{"compound": "cubic SrSnO3", "space_group": "Pm-3m", "method": "PET-OMAD-S (machine-learned potential)", "volume of the conventional unit cell (5 atoms) [Å³]": 66.86}
{"compound": "V2O3", "space_group": "#12", "method": "GGA-PBEsol", "volume of the conventional unit cell [Å³]": 183.2, "number of atoms in the cell": 20}
{"compound": "Ge3Si5", "space_group": "#35", "method": "Tersoff (force field)", "volume of the conventional unit cell [Å³]": 335.3, "number of atoms in the cell": 16}
{"compound": "Mn3CaGe", "space_group": "#139", "method": "r²SCAN", "volume of the conventional unit cell [Å³]": 380.0, "number of formula units Z": 4, "volume per atom [Å³]": 19.00}